Mg3Ir4Al7 in C2/m
functional: DFT-r2SCAN
G: 55.0 GPa
Young's modulus E: 145 GPa
ν: 0.31
density: 7.40 g/cm³
modulus of hydrostatic compression: 127 GPa
universal anisotropy factor A$_{U}$: 1.4

RbSrAuTe in P4/mmm
functional: r²SCAN+rVV10
G: 13 GPa
Young's modulus E: 32 GPa

triclinic Na$_{25}$ZrNb$_{7}$O$_{32}$ in P1
functional: DFT-r2SCAN
G: 43 GPa
Young's modulus E: 109 GPa

tetragonal Ni$_{6}$AgAl in P4/mmm
functional: DFT-r2SCAN
G: 77.1 GPa
Young's modulus E: 203 GPa
ν: 0.32
density: 8.74 g/cm³
modulus of hydrostatic compression: 188 GPa
universal anisotropy factor A$_{U}$: 1.3

PdAuIn2 in P-3m1
functional: DFT-r2SCAN
G: 12.9 GPa
Young's modulus E: 37.1 GPa
ν: 0.43
density: 10.4 g/cm³
modulus of hydrostatic compression: 92.8 GPa
universal anisotropy factor A$_{U}$: 36

hexagonal MoReB$_{4}$ in P$\bar{6}$m2
functional: DFT-r2SCAN
G: 259 GPa
Young's modulus E: 614 GPa

Ca4Bi2O in I4/mmm
functional: r²SCAN+rVV10
G: 34.7 GPa
Young's modulus E: 85.0 GPa
ν: 0.22
density: 5.40 g/cm³
modulus of hydrostatic compression: 51.1 GPa
universal anisotropy factor A$_{U}$: 0.19

Y2NiIr3 in R-3m
functional: DFT-r2SCAN
G: 79.2 GPa
Young's modulus E: 209 GPa
ν: 0.32
density: 13.2 g/cm³
modulus of hydrostatic compression: 192 GPa
universal anisotropy factor A$_{U}$: 0.27

Ba4Zn3Ga in Pmm2
functional: DFT-r2SCAN
G: 10.7 GPa
Young's modulus E: 27.9 GPa
ν: 0.31
density: 4.89 g/cm³
modulus of hydrostatic compression: 23.9 GPa
universal anisotropy factor A$_{U}$: 0.70

tetragonal CaHf$_{2}$Ir$_{2}$ in I4/mmm
functional: DFT-r2SCAN
G: 34.1 GPa
Young's modulus E: 94.1 GPa
ν: 0.38
density: 11.8 g/cm³
modulus of hydrostatic compression: 130 GPa
universal anisotropy factor A$_{U}$: 0.79

monoclinic Ca$_{8}$PdSn$_{2}$ in C2/m
functional: DFT-r2SCAN
G: 17.8 GPa
Young's modulus E: 44.5 GPa
ν: 0.25
density: 3.20 g/cm³
modulus of hydrostatic compression: 28.5 GPa
universal anisotropy factor A$_{U}$: 1.3

triclinic Al$_{17}$O$_{21}$N$_{3}$ in P1
functional: DFT-r2SCAN
G: 133 GPa
Young's modulus E: 332 GPa